Simulation summary

According to r2SCAN+rVV10, amorphous SnO2-Ga2O3 (molar ratio 78.8:21.2) (remark: a learned potential made the glass) has an average BEC of Ga of 3.09 e, an average BEC of O of -2.05 e and an average BEC of Sn of 4.11 e.
According to r2SCAN meta-GGA, monoclinic Mg-Ag-Sn compound MgAg4Sn [C2/m] has an unscreened free-electron (Drude) plasma energy of 6.55 eV, a lowest of the three principal unscreened plasma energies of 6.16 eV, a ħω of the lowest plasmon of 8.76 eV, a −Re(ε)/Im(ε) at a wavelength of 633 nm of 1.2, a solar absorptance of an opaque sample of 23 % and a fraction of daylight transmitted by a 10-nm-thick film of 24 %.